First-principles data

Calculations on tetragonal WIr₂Ni (space group P4/mmm) with GGA-PBEsol yield a lowest optical phonon at the zone centre (negative if imaginary) of -56.09 cm⁻¹. Calculations on the 151Eu Mössbauer spectrum of orthorhombic EuP₆N₁₂H₄ (space group Fmm2) with r²SCAN yield an isomer shift against EuF3 (Eu) of -13.8 mm/s, a quadrupole coupling (Eu) of -20.21 mm/s, a field gradient Vzz (Eu) of -16.1 ×10²¹ V/m² and a field gradient's asymmetry (Eu) of 0.04. Calculations on LiNbO3-type zinc metastannate (space group R3c) with GGA-PBEsol (remark: without LO-TO splitting) yield a highest zone-center phonon of 669 cm⁻¹. Calculations on orthorhombic Ca₂RuPdSn₄ (space group Amm2) with r²SCAN yield a permittivity at 633 nm (ε1) of 2.7 and a permittivity at 633 nm (ε2) of 15. Calculations on ScRh2In (space group Fm-3m) with r²SCAN yield a volume of 16 Å³ per atom. With Boltzmann equation in r2SCAN+rVV10, we obtain for manganosite (manganese monoxide) a mean width of the phonons, as a share of their frequency, in r2SCAN with dispersion forces at 300 K of 5.8 %. With SOGGA, we obtain for hexagonal Ti₃Ni₁₃ (space group P6̄m2) a density of states within about 0.4 eV of the Fermi level of 1.084 states/eV per atom, a spin polarisation near the Fermi level of -21.77 % and a largest spin moment on one atom of 0.609 μB. With G0W0 with the Wannier-Mott model (from r2SCAN), we obtain for defect chalcopyrite zinc indium selenide (remark: with the binding by the Wannier-Mott model) a calculated optical gap by G0W0 and the Bethe-Salpeter equation of 2.18 eV and an energy of the lowest direct exciton by G0W0 and the Bethe-Salpeter equation of 2.18 eV. When it is measured, the band gap is 1.82 eV (defect chalcopyrite, photoelectric). With r²SCAN, we obtain for Ti2RuRh9 (space group P4/mmm) a states at the Fermi level of 0.72 per eV per atom. With r²SCAN, we obtain for monoclinic Y₆ZnSe₅ (space group C2/m) a volume of 24 Å³ per atom. With r2SCAN+rVV10, we obtain for monoclinic CaLa₂HfAs₄ (space group P2/m) a volume of 26 Å³ per atom. With r²SCAN, we obtain for monoclinic K₃Nb₆O₁₆ (space group C2/m) a formation energy of -2.8 eV per atom. Calculations on brannerite-type MgV2O6 (space group C2/m) with r²SCAN yield a calculated gap slope with log volume of 1.82 eV, a calculated least direct gap slope with log volume of 2.14 eV and a hydrostatic bulk modulus of 32.7 GPa. With r2SCAN+rVV10, we obtain for orthorhombic CoFeS₂ (space group Aem2) a hole density of states mass of 9.7 m_e, an effective density of valence states at 300 K of 7.6e+20 per cm³ and a distance to the next valence band of its spin of 0.00 eV. With r2SCAN + SOC, we obtain for orthorhombic CsVO₂(SO₄) (space group Pbcm) a valence spin splitting of 0.00 meV, a valence spin splitting coefficient α of 0.00 eV Å, a conduction spin splitting of 0.00 meV and a conduction spin splitting coefficient α of 0.00 eV Å. With r²SCAN, we obtain for orthorhombic Sc₆Pd₅Zn (space group Cmmm) a colour CIELAB (L*) of 71, a colour CIELAB (a*) of 6, a colour CIELAB (b*) of 25 and a colour CIELAB (C*) of 26. With GGA-PBEsol, we obtain for tetragonal gallium(III) arsenide (space group P4₂/mnm) a shear modulus (Hill average) of 25.79 GPa, a Young's modulus (Hill average) of 68.31 GPa, an elastic constant C11 of 83.65 GPa, an elastic constant C12 of 61.94 GPa, an elastic constant C13 of 40.36 GPa and an elastic constant C33 of 133.8 GPa. In the lab, GaAs (F-43m) shows a Young's modulus of 119 GPa (single crystal). In the lab, GaAs (zincblende, F-43m) shows a shear modulus of 48.8 GPa (isotropic polycrystal average). Calculations on rhombohedral UCo₅ (space group R3̄m) (spin-restricted) with r²SCAN yield a calculated band gap of 0.0 eV. With r²SCAN, we obtain for tetragonal ScNiRh₄In₂ (space group P4/mmm) a plasma frequency of 1.31 eV, a rms Fermi velocity of 2.27 ×10⁵ m/s, a resistivity times mean free path of 74.4 ×10⁻¹⁶ Ω m², a lowest plasma frequency of 1.29 eV, a highest plasma frequency of 1.32 eV and a resistivity times mean free path along best axis of 73.1 ×10⁻¹⁶ Ω m². With r²SCAN, we obtain for Pt4AuZn (space group P4/mmm) a unscreened plasma energy of free electrons of 6.71 eV, a least unscreened plasma energy over polarisations of 5.27 eV, a plasmonic quality −ε1/ε2 at 633 nm of 0.61, a sunlight absorbed by an opaque piece of 29 %, a daylight through a 10 nm film of 23 % and a width of hyperbolic range of 0.00 eV. With HISS+SOC, we obtain for trigonal LiBiCl₆ (space group P312) a calculated smallest direct gap of 2.443 eV. Calculations on a Cu(111)/LaP(100) stack with r2SCAN+rVV10 with HSE06 band edges (remark: this method failed a lab check: a barrier's change between two metals on one substrate) yield an electron barrier of -0.43 eV and a hole barrier of 0.50 eV. Calculations on tetragonal MgRh₂PdB (space group P4/mmm) with r²SCAN yield a states at the Fermi level per eV per atom of its element (Rh 4d) of 1.10, a states at the Fermi level per eV per atom of its element (Pd 4d) of 0.52 and a states at the Fermi level per eV per atom of its element (B 2p) of 0.088. With PBEsol + SOC, we obtain for hexagonal La₃RhIn₃Sn₂ (space group P6̄2m) a resistivity at 300 K (a) of 53 μΩ cm and a resistivity at 300 K (c) of 37 μΩ cm. Calculations on a Ti_{Nb} center in monoclinic aluminium niobate (space group C2/m) with r2SCAN with HSE06 band edges yield a zero phonon line (electron capture at charge 0) of 3.74 eV, a relaxation energy (electron capture at charge 0) of 1.38 eV, a mean phonon energy (electron capture at charge 0) of 67 meV, a lower bound on the Huang Rhys factor (electron capture at charge 0) of 20.5, a classical barrier to nonradiative capture (electron capture at charge 0) of 1.00 eV and an emission peak if radiative (electron capture at charge 0) of 2.36 eV. Calculations on TiTa2Nb (space group P4/mmm) with r²SCAN yield a plasma frequency of 5.81 eV, a rms Fermi velocity of 4.22 ×10⁵ m/s, a resistivity times mean free path of 6.72 ×10⁻¹⁶ Ω m², a lowest plasma frequency of 5.44 eV, a highest plasma frequency of 6.49 eV and a resistivity times mean free path along best axis of 5.23 ×10⁻¹⁶ Ω m². With r2SCAN+rVV10, we obtain for orthorhombic Ba₂ScSnSe₅ (space group Cmc2₁) a mean Bader basin volume (Ba) of 26.9 Å³, a mean Bader basin volume (Sc) of 11.6 Å³, a mean Bader basin volume (Sn) of 23.3 Å³ and a mean Bader basin volume (Se) of 34.4 Å³. With r2SCAN+rVV10 with HSE06 band edges, we obtain for an O_{N} center in triclinic PbC₁₂N₄H₁₀Br₂ (space group P1̄) (lattice site 2i, frac. coords [0.49, 0.56, 0.47]) (remark: further charges may be stable) a transition level above valence band (+1/0) of 0.80 eV and a transition level below conduction band (+1/0) of 1.69 eV. With r2SCAN+rVV10, we obtain for triclinic C₂₀H₁₈N₂O₆ (space group P1̄) a gap slope with pressure of -60.0 meV/GPa, a calculated gap slope with log volume of 0.79 eV, a calculated least direct gap slope with log volume of 0.33 eV and a hydrostatic bulk modulus of 13.2 GPa. Calculations on monoclinic Hg₂V₃Cl₈ (space group C2/m) with r2SCAN+U+rVV10 yield a states at Fermi level with spin-orbit coupling of 0.45 per eV per atom. Calculations on tetragonal ZnIn₂GeN₄ (space group I4̄2m) with r2SCAN shifted to the HSE06 gap yield a calculated onset above band gap of 0.02 eV, an onset of direct absorption at 10 per μm of 2.64 eV, a direct absorption at 589 nm of 6.9 per μm and an efficiency of an ideal solar cell 0.5 μm thick by direct absorption of 30.3 %. Calculations on orthorhombic Na₂TlCl₅ (space group Cmcm) with r2SCAN+rVV10 yield a calculated band gap of 2.0 eV.